Simulation summary

AMSET (on r²SCAN's bands) run on Cs2Se3 [Cmc2_1, No. 36], wavelength: 670, thickness: 2000, diameter: 20, bias: 3, gap: HSE06, bands: semilocal, shift: 0.5 (remark: with an input set by hand) finished: photodiode electron mobility μ_n = 16.3 cm2/V·s, hole drift mobility in the photodiode = 0.9 cm2/V·s
AMSET (on HSE06's bands) run on TlBiS2 (thallium bismuth disulfide) [R-3m, No. 166], wavelength: 850, thickness: 1500, diameter: 20, bias: 2, gap: HSE06, bands: hse06 finished: photodiode electron mobility μ_n = 278.9 cm2/V·s, hole drift mobility in the photodiode = 234.8 cm2/V·s
AMSET (on HSE06's bands) run on ZrCu2Se3 [C2/m, No. 12] finished: photodiode electron mobility μ_n = 53.5 cm2/V·s, hole drift mobility in the photodiode = 104.2 cm2/V·s
AMSET (on r²SCAN's bands) run on BaInP2N5 [P212121], wavelength: 248, thickness: 2000, diameter: 50, bias: 3, gap: HSE06, bands: semilocal finished: photodiode electron mobility μ_n = 32.2 cm2/V·s, hole drift mobility in the photodiode = 1.0 cm2/V·s